First-principles data

[r2SCAN] cubic NbMnRuSi (F-43m): interband threshold energy Eib = 1.06 eV, absorptance averaged over the solar spectrum in the opaque limit = 45 %, VLT (10 nm film) = 10 %, mean imaginary part of the interband dielectric function from 800 to 2500 nm = 2.8
[r2SCAN] BaPd2Sn2 (C2/m): CIELAB lightness = 78, CIE a* = 1, b* value = 18, C* value in CIELAB color space = 18
[SevenNet-0 (machine-learned potential)] tetragonal Ti4CoAu (P4/mmm): volume = 15.7 Å^3/atom
[r²SCAN+rVV10] triclinic C7H13EuN2O12 (P-1): calculated direct band gap = 0.38 eV
[r²SCAN+rVV10] FePS3 (C2/m): single-crystal elastic constant C11 = 131 GPa, single-crystal elastic constant C12 = 33.3 GPa, single-crystal elastic constant C13 = 6.9 GPa, single-crystal elastic constant C22 = 136 GPa, single-crystal elastic constant C23 = 8.2 GPa, single-crystal elastic constant C33 = 37.4 GPa
[r2SCAN] ZrO2–AlSb interface (remark: a learned potential made the glass; this method failed a lab check: effective work function on HfO₂): WF_eff = 3.70 eV
[r²SCAN+U] rhombohedral RbLi2CeBr6 (R-3): ΔE to next VB (same spin) = 1.48 eV, absolute VBM↑–VBM↓ separation = 1.46 eV
[r2SCAN] monoclinic Hf2Zr2C3 (C2/m): real part of the dielectric function at 633 nm = 4.9, imaginary part of the dielectric function at 633 nm = 13
[r²SCAN+rVV10] CaAuSb (R3m): free-carrier plasma frequency = 1.79 eV, vF,rms = 4.18 ×10⁵ m/s, ρλ = 68.6 ×10⁻¹⁶ Ω m², lowest plasma frequency ωp = 1.41 eV, maximum plasma energy ħω_p = 1.95 eV, product of bulk resistivity and mean free path (ρ0λ) along the optimal axis = 59.9 ×10⁻¹⁶ Ω m²
[OFR2] monoclinic InGaAl8As4Bi6 (Pm): 589 nm reflectivity = 41.04 %, index of refraction n for 589 nm light = 4.147, optical extinction coefficient at a wavelength of 589 nm = 1.282, index of refraction n for 193 nm light = 0.854, optical extinction coefficient at a wavelength of 193 nm = 2.190
[r2SCAN] tetragonal BaCuIn2Sn (I4mm): per-atom electron population of the occupied In(5p) states = 2.2, band center ε_5p − EF of occupied In states = -2.93 eV, per-atom electron population of the occupied Sn(5s) states = 1.5, band center ε_5s − EF of occupied Sn states = -7.21 eV, per-atom electron population of the occupied Sn(5p) states = 3.2, band center ε_5p − EF of occupied Sn states = -2.37 eV
[r2SCAN] SrNH (Pnma): conduction-band Fröhlich electron–phonon coupling constant = 2.82, conduction-band polaron binding energy = 150 meV, polaron-renormalized electron effective mass = 1.3 m_0, valence-band Fröhlich constant = 3.34, binding energy E_pol of a hole polaron = 178 meV, hole effective mass including the polaron correction = 2.2 m_0
[r2SCAN] IrPd5 (Cmmm): DOS(EF) = 1.51 per eV per atom
[rVV10] monoclinic PoTe3Se8 (C2): me* = 0.08 m_0
[r²SCAN+rVV10] A7 P (R-3m): root-mean-square displacement of P along one axis at 298 K = 0.078 Å
[r2SCAN] triclinic CuScW2O8 (P-1): electronic contribution to the dielectric constant = 5.88, real part of the refractive index = 2.42, birefringence δ = 0.442, sub-gap reflectivity R = 0.173, electronic polarizability volume = 21.1 Å³ per formula unit, frequency of the highest polar LO mode = 911 cm⁻¹
[PBEsol] tetragonal MnRuNi2Al4 (P4/mmm): single-crystal elastic constant C13 = 148.8 GPa, single-crystal elastic constant C33 = 195.8 GPa, single-crystal elastic constant C44 = 127.8 GPa, maximum local spin moment = 2.260 Bohr magnetons, Hill-averaged Poisson ratio = 0.313, isotropic aggregate VP = 6.514 km/s
[r2SCAN] L12 Pt3In (211) surface: WF = 4.85 eV
[optB86b-vdW] rhombohedral La2AsTe (R-3m): DOS near EF (about ±0.4 eV) = 0.446 states/eV per atom
[HSE06] Zr4PdPt (P4/mmm): calculated electronic band gap = 0.00 eV
[r2SCAN] amorphous Se-Sb-As (38 at.% Sb and 15 at.% As, balance Se) (remark: a learned potential made the glass): εs = 27.235
[r2SCAN] monoclinic Zn2Si2SbAs3 (C2): largest electro-optic tensor element rij = 3.58 pm/V, max. electro-optic FOM (n³r) = 146 pm/V, maximum electro-optic figure of merit n³r/ε (ε along the field) = 11.0 pm/V
[r2SCAN] monoclinic La2Ni2Ru (C2/c), Ru-99 Mossbauer data: Ru Mössbauer isomer shift with respect to ruthenium metal = 0.06 mm/s, nuclear quadrupole coupling constant of ruthenium = 0.64 mm/s, principal component of the electric field gradient at the ruthenium site = 8.22 ×10²¹ V/m², asymmetry parameter η of the Ru EFG tensor = 0.83
[r2SCAN] Ti2AlC MAX phase (P63/mmc), at 600 K (remark: metallic, and in good metals electrons carry most of the heat; by r2SCAN, their part is 65 W/(m K) at 300 K; the lattice part leaves out scattering by electrons, so may be too high): lattice contribution to the thermal conductivity parallel to a = 15 W/m·K, b-direction phonon thermal conductivity kph = 15 W/m·K, c-axis lattice thermal conductivity = 8.5 W/m·K
[r2SCAN] rhombohedral IrPd3Ga4 (R3): optical reflectivity R at 450 nm = 49 %, optical reflectivity R at 550 nm = 50 %, optical reflectivity R at 633 nm = 48 %, optical reflectivity R at 650 nm = 49 %
[TASK] rhombohedral Sc2In2BN5 (R3m): me* = 0.38 m_0
[r²SCAN+rVV10 with HSE06 band edges] tetragonal AgCd2InS4 (I-42m), V_Cd defect (remark: further charges may be stable): emission linewidth at room temperature for electron capture by the -1 charge state = 0.29 eV
[r²SCAN with HSE06 band edges] γ-Y2Si2O7, Cr_Y defect, in the growth that favours it most: formation energy at the VBM for charge state -3 = 19.20 eV
[r²SCAN+U] orthorhombic Fe10OF19 (Amm2): G-modulus = 33.1 GPa, tensile modulus = 90.5 GPa, Poisson's ratio = 0.37, density ρ = 4.29 g/cm^3, modulus of hydrostatic compression = 112 GPa, universal anisotropy index A^U = 2.1
[r2SCAN] CrCo2Rh9 (P4/mmm): formation energy = -0.04 eV atom⁻¹
[r2SCAN] rhombohedral YZrP2 (R-3m): CIELAB lightness = 65, CIE a* = -1, b* value = -6, C* value in CIELAB color space = 6
[r²SCAN+rVV10 with HSE06 band edges] orthorhombic ScAsS3 (Pnma), As_i defect, in the growth that favours it most (remark: further charges may be stable): defect formation energy with EF halfway between the VBM and CBM = 0.69 eV